Computed values

Within HSE06, the (001) surface of Sc2V2O7 (space group P-1, no. 2) (top layer ScO, then O, from the bulk band edges) is found to have a conduction band minimum below the vacuum level of 3.65 eV.

Within r²SCAN + spin-orbit coupling, Y2CH2 (space group P-3m1, no. 164) (remark: The undoped crystal's own electrons and holes change the coefficient by 10 μV/K or more up to 10²⁰ per cm³ at 300 K, up to 10²⁰ at 600 K and up to 10²⁰ at 900 K, and the second set's often at heavier doping and lower temperature too. Those values, of which some even have their sign reversed, hang on the overlap, and on giving electrons and holes the same relaxation time. r2SCAN can close a real gap. HSE06 gives these bands no gap) is found to have a thermopower of the undoped material at 300 K assuming DOS-proportional scattering of 38 μV/K, a thermopower of the undoped material at 600 K assuming DOS-proportional scattering of 70 μV/K and a thermopower of the undoped material at 900 K assuming DOS-proportional scattering of 65 μV/K.

Pt3P2S8 (space group P-3m1, no. 164) was studied in r²SCAN+rVV10, where its electron occupation of the 5d subshell per platinum atom equals 8.7, its occupied Pt 5d band centre relative to the VBM equals -2.32 eV, its electron occupation of the 3p subshell per phosphorus atom equals 2.8, its electron occupation of the 3p subshell per sulfur atom equals 4.4 and its occupied S 3p band centre relative to the VBM equals -3.47 eV.

AgCuZnSiS4 (space group I-4, no. 82) was studied in HSE06, where its theoretical bandgap energy equals 2.80 eV.

Within HSE06 + spin-orbit coupling, hole carriers in scheelite-type strontium molybdate(VI) is found to have a thermoelectric power at 300 K and a carrier density of 1e+18 cm⁻³ of 733 μV/K, a thermoelectric power at 300 K and a carrier density of 1e+19 cm⁻³ of 535 μV/K, a thermoelectric power at 300 K and a carrier density of 1e+20 cm⁻³ of 339 μV/K and a thermoelectric power at 300 K and a carrier density of 1e+21 cm⁻³ of 161 μV/K.

Y2BiO2 (space group I4/mmm, no. 139) was studied in r2SCAN, where its net magnetic moment μ equals 0.00 μB/atom.

La7S (space group Cmcm, no. 63) was studied in r2SCAN, where its mean Bader atomic volume of lanthanum equals 36.1 Å³ and its mean Bader atomic volume of sulfur equals 26.4 Å³.

MgS0.625Te0.375/In0.25Ga0.75As0.1875Sb0.8125 (substrate: InAs(110)) was studied in HSE06 + spin-orbit coupling, where its valence band offset of MgS0.625Te0.375 with respect to In0.25Ga0.75As0.1875Sb0.8125 equals -1.475 eV, its theoretical band gap Eg of MgS0.625Te0.375 equals 2.404 eV and its theoretical band gap Eg of In0.25Ga0.75As0.1875Sb0.8125 equals 0.360 eV.

Within r2SCAN, Zr2Ir9Zn (space group P4/mmm) is found to have an absolute local spin moment on Ir including SOC of 0.00 μ_B.

TiWC (space group Pmn21, no. 31) was studied in HSE06, where its theoretical bandgap energy equals 0.00 eV.

VFeCoRu (space group Pmmm) was studied in r2SCAN, where its wavelength of the dip in R(λ) equals 480 nm and its R at the reflectance dip equals 57 %.

Within PBEsol + spin-orbit coupling, HfZrC2 (space group P4/mmm) is found to have a λe-ph of 0.16, a proportion of the total e-ph coupling strength λ carried by the three lowest-lying branches of 21 %, a superconducting transition temperature of 0.00 K, an anisotropic superconducting transition temperature of 0.00 K, an electronic heat capacity coefficient renormalised by electron-phonon coupling of 1.4 mJ/(K² mol of formula units) and a sum of the spin-up and spin-down DOS at the Fermi energy of 0.13 per eV per atom.

Ir(111) on LaAlO3(11−20) (rhombohedral perovskite structure) was studied in r²SCAN+rVV10, where its interfacial spacing d equals 2.03 Å.

Within r2SCAN, SrCa2Ag2 (space group I4/mmm, no. 139) is found to have a cell volume per atom of 31.8 Å3/atom.

Within r2SCAN, WTi2IrO8 (space group Cmm2, no. 35) (under 15 GPa pressure) is found to have an a-axis lattice constant of 6.514 Å, a unit-cell edge length b of 6.538 Å, a lattice constant c of 5.788 Å, a density of 8.080 g/cm³, an average nearest-neighbor distance ⟨dNN⟩ of 1.917 Å and a minimum first-shell coordination distance d_min of Ti of 1.867 Å.

BeGeN2 (space group I-42d, no. 122) (biaxially strained by -0.8% in the (100) plane) was studied in LDA, where its cell volume per atom equals 9.0 Å3/atom.

BiIn2GaS6 (space group P21/m, no. 11) was studied in the study of doping limits (r²SCAN+rVV10, against HSE06's band edges), where its E_CBM − E_pin for n-type doping equals 0.31 eV and its p-type pinning level E_pin − E_VBM equals 0.79 eV.

Within r²SCAN+U, cubic spinel cobalt ferrite is found to have a maximum phonon frequency of 659 1/cm, an average phonon frequency of 353 1/cm, a Debye temperature θD from the average phonon frequency of 677 K, a largest gap in the vibrational density of states (VDOS) of 12 1/cm, a zero-point vibrational energy of 65.6 meV per atom and a cV(298 K) of 0.576 J g⁻¹ K⁻¹.

BaLa2P (space group R3m, no. 160) was studied in r²SCAN+rVV10, where its electronic density of states at the Fermi level N(EF) equals 1.07 per eV per atom.

Within r2SCAN, SrLa4Ag5 (space group P4/mmm, no. 123) is found to have an absorptive part of the interband relative permittivity at 3 eV of 6.9 and an absorptive part of the interband relative permittivity at 5 eV of 5.1.

Within PBEsol+DMFT, Ca4TiN4 (space group P-1, no. 2) (under uniaxial strain of -3% in the [001] direction) is found to have a max. long-lived d moment (PM state) of 0.074 μ_B and a largest unscreened (instantaneous) d-shell local moment of 1.400 μ_B.

Within r2SCAN, delafossite platinum cobalt oxide is found to have a cell volume per atom of 10.2 Å3/atom.

SrCu2O4 (space group I41/a, no. 88) was studied in r²SCAN shifted to the HSE06 gap, where its n⊥c (λ = 589 nm) equals 2.59 and its refractive index nc at 589 nm equals 3.39.

K2NiF4-type calcium orthosilicate (space group I4/mmm, no. 139) was studied in G0W0 from r²SCAN, where its theoretical Eg^G₀W₀ equals 7.45 eV.